DFT results

[r²SCAN] monoclinic Cr3GaN (P21/m): net magnetic moment = 0.00 μB per atom
[TASK] cubic CoMn2Zn(110) (F-43m), film thickness 8.0 Å: net magnetic moment = 2.27 μB per atom
[r2SCAN+U] triclinic AuO6V2 (P-1): net magnetic moment = 0.00 μB per atom
[PBEsol] tetragonal Bi2CeLaNi2 (P-4m2) (remark: doubtful): net magnetic moment = 0.14 μB per atom
[r²SCAN] tetragonal InNi6Te2 (I4mm): net magnetic moment = 0.00 μB per atom
[r²SCAN] rhombohedral BiLaSiV3 (R-3m) (remark: the magnetic order is undecided): net magnetic moment = 0.17 μB per atom
[r²SCAN] Sr3CoO6 (C2/m), on the lattice of Ba3CoO6: net magnetic moment = 0.30 μB per atom
[vdW-DF3-opt2] SiSe (Pnma): net magnetic moment = 0.00 μB per atom
[r²SCAN] tetragonal BMgNiRh2 (P4/mmm): net magnetic moment = 0.17 μB per atom
[r2SCAN0] Mg3V2O8 (Cmce): net magnetic moment = 0.00 μB per atom
[rev-vdW-DF2] CsPdBi (P21/m): net magnetic moment = 0.00 μB per atom
[r²SCAN] orthorhombic Ir2NiV3 (Cmmm): net magnetic moment = 0.00 μB per atom
[MN15-L] tetragonal Fe7Sn (I4/mmm), uniaxial strain ∥ [001]: -3%: net magnetic moment = 2.35 μB per atom
[r2SCAN+rVV10] monoclinic Te4Ti3 (C2/m): net magnetic moment = 0.05 μB per atom
[r2SCAN+U] FeSeO4 (Cmcm): net magnetic moment = 0.00 μB per atom
[r2SCAN+rVV10] monoclinic Ac2K3NpS6 (C2/m): net magnetic moment = 0.00 μB per atom
[r²SCAN] Be3AlN3 (P63/mmc): net magnetic moment = 0.00 μB per atom
[HISS] monoclinic MoSe8Ti2Zr (C2/m), +1.5% biaxial strain parallel to (100): net magnetic moment = 0.18 μB per atom
[r2SCAN+U] Mg14ZnCoO16 (Pmmm): net magnetic moment = 0.00 μB per atom
[LDA] delta3-MoN: net magnetic moment = 0.00 μB per atom
[r2SCAN+rVV10] cubic C2O6Sn (Pa-3): net magnetic moment = 0.00 μB per atom
[r²SCAN] orthorhombic Cs2CuF4 (Cmce): net magnetic moment = 0.14 μB per atom
[r²SCAN] tetragonal Al4Fe3Ni (P4/mmm): net magnetic moment = 0.29 μB per atom
[r2SCAN+U] rhombohedral CoF6Ge (R-3): net magnetic moment = 0.00 μB per atom